Computed values

r2SCAN run on Ca2IrPdZn (space group Imm2) finished: unit-cell volume = 206.8 Å³, number of formula units Z = 2, volume per atom = 20.68 Å³
r2SCAN run on K2SeF6 (space group P-3m1) finished: unit cell volume = 134.3 Å³, number of atoms in the cell = 9
HSEsol run on Zn8Ge8Sb15Se (space group C2, No. 5) finished: unit cell volume (64 atoms) = 1767 Å³
SCAN run on InCuO2 (space group P4mm, No. 99) finished: unit cell volume (Z = 1) = 49.15 Å³
rev-vdW-DF2 run on ordered Ta0.5Nb0.5N (space group P-6, No. 174) finished: volume of the conventional unit cell = 136.8 Å³, number of atoms in the cell = 12, volume per atom = 11.40 Å³
PET-OMat-S (machine-learned potential) run on CuPtNd2 (space group Amm2, No. 38) finished: unit-cell volume (Z = 2) = 193.6 Å³
PBEsol run on BeCd2Se3 (space group I-4m2, No. 119) finished: conventional cell volume = 288.3 Å³, number of formula units Z = 2
r2SCAN run on Y2Pd4SnSi3 (space group Amm2) finished: cell volume V = 364.3 Å³, number of formula units Z = 2, volume per atom = 18.21 Å³